{"compound": "MnGeO3", "space_group": "R32, no. 155", "method": "r²SCAN+rVV10", "remark": "not the ground state", "unit cell volume (hexagonal axes) [Å³]": 307.4, "number of atoms in the cell": 30, "volume per atom [Å³]": 10.25}
{"compound": "Cs2AgBiCl6", "space_group": "I4/mmm", "method": "PET-MAD-S 1.6+D3(BJ) (machine-learned potential)", "unit cell volume (20 atoms) [Å³]": 621.0}
{"compound": "PbGe8C", "space_group": "Cm, no. 8", "method": "GFN1-xTB (tight binding)", "unit cell volume (20 atoms) [Å³]": 467.5}
{"compound": "YLaCaO4", "space_group": "Pnma, no. 62", "method": "r²SCAN", "unit cell volume (Z = 4) [Å³]": 411.6}
{"compound": "LiCu2P", "space_group": "Cmcm", "method": "r²SCAN", "unit cell volume [Å³]": 220.5, "number of atoms in the cell": 16}
{"compound": "Y3Cr5O12", "space_group": "Ia-3d", "method": "GGA-PBEsol", "unit cell volume [Å³]": 1844, "number of atoms in the cell": 160}
{"compound": "Ca10Ge16B6O51", "space_group": "Pba2", "method": "r²SCAN+rVV10", "unit cell volume (Z = 2) [Å³]": 1864, "volume per atom [Å³]": 11.23}
{"compound": "Si7C", "space_group": "P-43m, no. 215", "method": "GGA-PBEsol", "unit cell volume [Å³]": 137.5, "number of formula units Z": 1}
{"compound": "SmBO3", "space_group": "P-1, no. 2", "method": "r²SCAN", "unit cell volume [Å³]": 235.2, "number of atoms in the cell": 20, "volume per atom [Å³]": 11.76}
{"compound": "B19 WIr", "space_group": "Pmma", "method": "PET-OMAD-S (machine-learned potential)", "unit cell volume (Z = 2) [Å³]": 58.89}
{"compound": "VMn2Sr2F12", "space_group": "P-1, no. 2", "method": "PBE+U", "unit cell volume (Z = 1) [Å³]": 260.1}
{"compound": "Nb2Ti2C3", "space_group": "C2/m, no. 12", "method": "r²SCAN", "unit cell volume [Å³]": 168.8, "number of atoms in the cell": 14, "volume per atom [Å³]": 12.06}
{"compound": "BaCdPF", "space_group": "P4/nmm", "method": "r²SCAN+D3(BJ)", "unit cell volume (Z = 2) [Å³]": 176.8, "volume per atom [Å³]": 22.10}
{"compound": "ScAlN2", "space_group": "R-3m", "method": "r²SCAN", "unit cell volume (hexagonal axes) [Å³]": 118.2, "number of atoms in the cell": 12, "volume per atom [Å³]": 9.849}
{"compound": "Sc2AsTe", "space_group": "R-3m, no. 166", "method": "r²SCAN+rVV10", "unit cell volume (hexagonal axes, 12 atoms) [Å³]": 272.1, "volume per atom [Å³]": 22.67}
{"compound": "Hg4Cd2Mg2Te3Se5", "space_group": "I4mm, no. 107", "method": "GGA-PBEsol", "unit cell volume [Å³]": 771.6, "number of formula units Z": 2}
{"compound": "AlInTe2", "space_group": "I-42d, no. 122", "method": "r²SCAN+rVV10", "unit cell volume (16 atoms) [Å³]": 525.8}
{"compound": "Cu3O2AsF6", "space_group": "C2/m, no. 12", "method": "r²SCAN+rVV10", "unit cell volume [Å³]": 328.1, "number of formula units Z": 2, "volume per atom [Å³]": 13.67}
{"compound": "Ni2Sc3As2", "space_group": "R-3m, no. 166", "method": "r²SCAN", "unit cell volume (hexagonal axes) [Å³]": 379.7, "number of atoms in the cell": 21}
{"compound": "AlAu2Li", "space_group": "Fm-3m, no. 225", "method": "TM", "unit cell volume [Å³]": 238.3, "number of formula units Z": 4}
{"compound": "CaAu2GaAl", "space_group": "P4/nmm", "method": "r²SCAN", "unit cell volume (Z = 2) [Å³]": 201.7}
{"compound": "Pt3Cu3Co2", "space_group": "Pm, no. 6", "method": "r²SCAN", "unit cell volume [Å³]": 104.5, "number of formula units Z": 1, "volume per atom [Å³]": 13.07}
{"compound": "LiNbO3-type TaLiO3", "method": "revPBE", "unit cell volume (hexagonal axes) [Å³]": 333.0, "number of atoms in the cell": 30}
{"compound": "Ba7SbS5", "space_group": "Cmcm, no. 63", "method": "r²SCAN+rVV10", "unit cell volume (52 atoms) [Å³]": 1849, "volume per atom [Å³]": 35.55}
{"compound": "Y6C2NTe3", "space_group": "C2/m, no. 12", "method": "r²SCAN", "unit cell volume [Å³]": 526.0, "number of atoms in the cell": 24, "volume per atom [Å³]": 21.91}
{"compound": "AuFe2F3", "space_group": "I-4m2, no. 119", "method": "r²SCAN+U", "unit cell volume [Å³]": 226.3, "number of formula units Z": 2}
{"compound": "orthorhombic Bi2Se3", "space_group": "Pnma, no. 62", "method": "r²SCAN", "unit cell volume (Z = 4) [Å³]": 595.0}
{"compound": "B2 GaRu", "space_group": "Pm-3m, no. 221", "method": "BLYP", "unit cell volume (Z = 1) [Å³]": 29.22}
{"compound": "C5H4N2O3Te2", "space_group": "P-1", "method": "r²SCAN+D3(BJ)-ATM", "unit cell volume (Z = 2) [Å³]": 443.8, "volume per atom [Å³]": 13.87}
{"compound": "Co3ScGe3", "space_group": "C2/m, no. 12", "method": "r²SCAN", "unit cell volume (56 atoms) [Å³]": 759.4}
{"compound": "K2CuNbS4", "space_group": "Fddd", "method": "LDA", "unit cell volume (Z = 8) [Å³]": 1521}
{"compound": "A15 AlMo3", "space_group": "Pm-3n, no. 223", "method": "EAM (force field)", "unit cell volume [Å³]": 131.8, "number of atoms in the cell": 8}